When NbIrBe in P$\bar{6}$2m, no. 189 is calculated with r2SCAN, the conventional cell volume is 119.7 Å³ and the number of atoms in the cell is 9.

We ran PW91 on TaNbO$_{5}$ in I4mm, no. 107 and found that its conventional cell volume is 268.4 Å³ and its number of formula units Z is 2.

We ran PET-MAD-S 1.6 (machine-learned potential) on HfZrCu$_{2}$Si$_{4}$ in P4mm, no. 99 and found that its conventional cell volume is 121.9 Å³, its number of formula units Z is 1 and its volume per atom is 15.23 Å³.

We ran HSE06 on LiCu$_{3}$ in Pm$\bar{3}$m, no. 221 and found that its conventional cell volume is 48.73 Å³ and its number of formula units Z is 1.

When Pd$_{2}$B in P$\bar{3}$m1, no. 164 is calculated with r2SCAN, the conventional cell volume (3 atoms) is 38.37 Å³.

When Au$_{2}$Sb$_{3}$ in R$\bar{3}$m, no. 166 is calculated with r2SCAN, the conventional cell volume (hexagonal axes) is 362.2 Å³, the number of atoms in the cell is 15 and the volume per atom is 24.15 Å³.

We ran r2SCAN on BaRh2As in R-3m and found that its conventional cell volume (hexagonal axes, 12 atoms) is 266.9 Å³.

We ran PET-OMAD-S+D3(BJ) (machine-learned potential) on PbSnSb$_{2}$ in R3m, no. 160 and found that its conventional cell volume (hexagonal axes, Z = 3) is 453.1 Å³ and its volume per atom is 37.76 Å³.

When La3CAs in Pnma is calculated with r2SCAN, the conventional cell volume (Z = 4) is 502.8 Å³.

When Ge$_{2}$SeTe in R$\bar{3}$m, no. 166 is calculated with PBEsol, the conventional cell volume (hexagonal axes) is 282.6 Å³, the number of formula units Z is 3 and the volume per atom is 23.55 Å³.

When AlB$_{3}$N$_{3}$Sb in R3m, no. 160 is calculated with AM05, the conventional cell volume (hexagonal axes, 24 atoms) is 234.7 Å³.

We ran r2SCAN+SOC on NbInPb in Cmcm and found that its conventional cell volume is 264.3 Å³ and its number of atoms in the cell is 12.

When KIn$_{4}$ in I4/mmm, no. 139 is calculated with r2SCAN, the conventional cell volume (Z = 2) is 299.5 Å³.

We ran PBE on ordered Al$_{0.5}$Ga$_{0.5}$P$_{0.75}$As$_{0.25}$ in Amm2, no. 38 and found that its conventional cell volume is 348.0 Å³, its number of atoms in the cell is 16 and its volume per atom is 21.75 Å³.

When Cu$_{8}$Sn$_{2}$S$_{9}$ in P1, no. 1 is calculated with PBEsol, the conventional cell volume is 347.1 Å³, the number of formula units Z is 1 and the volume per atom is 18.27 Å³.

We ran MACE-MPA-0 (machine-learned potential) on Al$_{4}$N$_{3}$P in P3m1, no. 156 and found that its conventional cell volume is 102.5 Å³ and its number of formula units Z is 1.

We ran r2SCAN on Cd$_{8}$S$_{5}$Te$_{3}$ in P3m1, no. 156 and found that its conventional cell volume is 461.3 Å³, its number of formula units Z is 1 and its volume per atom is 28.83 Å³.

We ran PBE on CoIr in P4/mmm, no. 123 (remark: doubtful) and found that its conventional cell volume is 25.30 Å³, its number of atoms in the cell is 2 and its volume per atom is 12.65 Å³.

We ran PBEsol on Ga$_{2}$Al$_{2}$N$_{3}$Sb in Pm, no. 6 and found that its conventional cell volume (8 atoms) is 117.2 Å³ and its volume per atom is 14.65 Å³.

We ran r2SCAN+U on BiCr$_{2}$GeO$_{8}$ in Cmmm, no. 65 and found that its conventional cell volume (24 atoms) is 253.9 Å³ and its volume per atom is 10.58 Å³.

We ran PBEsol on TaHf$_{2}$NbSi$_{4}$ in Pmmm, no. 47 and found that its conventional cell volume is 129.5 Å³ and its number of formula units Z is 1.

When C$_{5}$H$_{9}$Cl$_{2}$N$_{3}$ in P2$_{1}$/c, no. 14 is calculated with r2SCAN+rVV10, the conventional cell volume (76 atoms) is 766.8 Å³.

We ran r2SCAN on CaHgGe in P6$_{3}$mc, no. 186 and found that its conventional cell volume is 139.6 Å³ and its number of atoms in the cell is 6.

When TlCd$_{5}$O(OH)$_{6}$F$_{5}$ in Pm, no. 6 is calculated with r2SCAN+rVV10, the conventional cell volume is 272.4 Å³ and the number of formula units Z is 1.

When rock-salt YS in Fm-3m is calculated with r2SCAN, the conventional cell volume is 168.7 Å³, the number of atoms in the cell is 8 and the volume per atom is 21.09 Å³.

When Pr2Ti2O7 in P21 is calculated with r2SCAN, the conventional cell volume (44 atoms) is 553.5 Å³.

We ran MACE-MPA-0 (machine-learned potential) on PtFe5 in Cmmm and found that its conventional cell volume is 152.9 Å³ and its number of atoms in the cell is 12.

We ran LAK on Sn$_{3}$C$_{5}$ in P$\bar{4}$3m, no. 215 and found that its conventional cell volume (8 atoms) is 106.8 Å³.

When Ga$_{5}$B$_{3}$N$_{7}$Sb in P3m1, no. 156 is calculated with rVV10, the conventional cell volume (16 atoms) is 183.2 Å³.

When LiPHF$_{5}$ in P$\bar{1}$, no. 2 is calculated with r2SCAN, the conventional cell volume is 174.9 Å³, the number of formula units Z is 2 and the volume per atom is 10.93 Å³.

We ran HSE06 on Al$_{6}$P$_{2}$AsSb$_{3}$ in P3m1, no. 156 and found that its conventional cell volume (Z = 1) is 301.5 Å³.

We ran PET-OMat-S (machine-learned potential) on tetragonal CeAu₄ZnGa in P4/nmm and found that its conventional cell volume (14 atoms) is 276.8 Å³ and its volume per atom is 19.77 Å³.